Simulation summary

Ca2MnVO7 (#8); r2SCAN+U shifted to the HSE06 gap; direct absorption onset at α = 1 μm⁻¹ 3.39 eV; computed absorption onset energy minus bandgap 0.05 eV; direct absorption onset at α = 10 μm⁻¹ 3.88 eV; α_dir(589 nm) 0.00 per μm; ideal solar cell efficiency η (thickness L = 0.5 μm, direct absorption) 1.6 %
K2ReBr5Cl (#107); r2SCAN+rVV10 shifted to the HSE06 gap; direct absorption onset at α = 1 μm⁻¹ 3.08 eV; computed absorption onset energy minus bandgap 0.52 eV; direct absorption onset at α = 10 μm⁻¹ 3.14 eV; α_dir(589 nm) 0.00 per μm; ideal solar cell efficiency η (thickness L = 0.5 μm, direct absorption) 2.9 %
BaPb(SO4)2 (Pmc21); r2SCAN shifted to the HSE06 gap+SOC; direct absorption onset at α = 1 μm⁻¹ 5.46 eV; computed absorption onset energy minus bandgap 0.13 eV; direct absorption onset at α = 10 μm⁻¹ 5.64 eV; α_dir(589 nm) 0.00 per μm; ideal solar cell efficiency η (thickness L = 0.5 μm, direct absorption) 0.0 %
CaV(AsO4)2 (#12); r2SCAN+U shifted to the HSE06 gap; direct absorption onset at α = 1 μm⁻¹ 3.33 eV; computed absorption onset energy minus bandgap 0.17 eV; direct absorption onset at α = 10 μm⁻¹ 4.37 eV; α_dir(589 nm) 0.00 per μm; ideal solar cell efficiency η (thickness L = 0.5 μm, direct absorption) 1.3 %
KTl2F3 (#71); r2SCAN shifted to the HSE06 gap; direct absorption onset at α = 1 μm⁻¹ 3.83 eV; computed absorption onset energy minus bandgap 0.01 eV; direct absorption onset at α = 10 μm⁻¹ 4.26 eV; α_dir(589 nm) 0.00 per μm; ideal solar cell efficiency η (thickness L = 0.5 μm, direct absorption) 0.2 %
Cs2LiBaBr5 (#36); r2SCAN+rVV10 shifted to the HSE06 gap; direct absorption onset at α = 1 μm⁻¹ 5.69 eV; computed absorption onset energy minus bandgap 0.22 eV; direct absorption onset at α = 10 μm⁻¹ 6.33 eV; α_dir(589 nm) 0.00 per μm; ideal solar cell efficiency η (thickness L = 0.5 μm, direct absorption) 0.0 %
Cs3Mo2Br9 (#194); r2SCAN+U+rVV10 shifted to the HSE06 gap; direct absorption onset at α = 1 μm⁻¹ 3.55 eV; computed absorption onset energy minus bandgap 0.24 eV; direct absorption onset at α = 10 μm⁻¹ 4.21 eV; α_dir(589 nm) 0.00 per μm; ideal solar cell efficiency η (thickness L = 0.5 μm, direct absorption) 1.1 %
CsNbWO6 (#74); r2SCAN shifted to the HSE06 gap; direct absorption onset at α = 1 μm⁻¹ 4.41 eV; computed absorption onset energy minus bandgap 0.34 eV; direct absorption onset at α = 10 μm⁻¹ 4.63 eV; α_dir(589 nm) 0.00 per μm; ideal solar cell efficiency η (thickness L = 0.5 μm, direct absorption) 0.0 %